r2SCAN meta-GGA run on CaY2HfN4 (space group P2/m) finished: CIELAB lightness L* = 59, a* value = 1, b* = 3, metric chroma C*_ab = 3
r2SCAN meta-GGA run on Sc3SiS2 (space group Immm) finished: bulk elastic modulus = 94 GPa
r²SCAN+rVV10 run on NbN(100) [Fm-3m]/BaTiO3(100) [P4mm] (remark: this method failed a lab check: work of separation) finished: W_sep = 1.79 J/m^2
r2SCAN meta-GGA run on SrNi10P6 (space group Pnma) finished: 450 nm reflectance = 47 %, 550 nm reflectance = 54 %, 633 nm reflectance = 57 %, 650 nm reflectance = 58 %
r²SCAN+rVV10 run on La6RhSb2 (space group P-62m) finished: volume magnetization μ_0M = 0.065 T, P(E_F) = -24 %
r2SCAN meta-GGA run on MgPd2Al2 (space group P4/mbm) finished: width of the hyperbolic frequency range = 0.00 eV, mean interband ε″ (800–2500 nm) = 33
r2SCAN meta-GGA run on Nb2Co2InSb (space group I-42d) finished: Fröhlich polaron coupling constant for holes = 0.215, hole-polaron binding energy E_b = 8.2 meV, effective mass of the hole polaron = 0.50 m_e, mean LO phonon frequency ω_LO = 38 meV
DFT (PBEsol) run on Fe2AlB2 (space group Cmmm) finished: Drude plasma energy ħω_p in the majority-spin channel = 3.5 eV, Fermi-level DOS of majority-spin electrons = 0.23 per eV per atom, λ_ep for majority-spin carriers = 0.43, transport e-ph coupling strength of majority-spin electrons = 0.46, ω_p for minority-spin electrons = 1.7 eV, minority-spin electronic density of states N_↓(E_F) = 0.32 per eV per atom
r2SCAN meta-GGA run on Zr3AsSe3 (space group I4132) finished: B/G ratio = 1.50, v_l = 4.78 km s⁻¹, transverse elastic wave velocity v_t = 2.84 km s⁻¹, mean sound velocity v_m = 3.15 km s⁻¹, θ_D = 331 K, κ_min = 0.73 W/m-K
r²SCAN+rVV10 run on corundum-type Mg4Nb2O9 finished: crystal density = 4.43 g/cm3, ΔE vs. competing phases = -14 meV/atom, cohesive energy = 6.14 eV/atom
MACE-MPA-0 (machine-learned potential) run on TaNbCo6Al4 (space group I4/mmm) finished: lowest zone-center optical phonon frequency (negative if imaginary) = 94.54 1/cm
r2SCAN meta-GGA run on Zr2Ni3Ga5 (space group Cmc21) finished: DOS at the Fermi level = 0.36 per eV per atom
HSE06 hybrid DFT run on La5ScIn2N2 (space group I4/mmm) finished: ΔH_f = -0.98 eV/atom
r2SCAN meta-GGA run on MgCr5S8 (space group I-4m2) finished: effective density of states in the valence band at 300 K = 1.7e+20 per cm³, energy separation to the next valence band of the same spin = 0.00 eV, energy distance to the opposite-spin VBM = 1.15 eV
r²SCAN+rVV10 with HSE06 band edges run on Mg2TeSe (space group I-42d), Nd on Mg's site, in the growth that favours it most (remark: further charges may be stable) finished: energy of defect formation with the Fermi level at the gap centre = 0.78 eV
r2SCAN meta-GGA run on BiCuO3 (space group P21/c), evaluated at temperature T = 300 K finished: frequency at 50% cumulative lattice thermal conductivity for 100 nm grains = 49 1/cm, frequency at 90% cumulative lattice thermal conductivity for 100 nm grains = 216 1/cm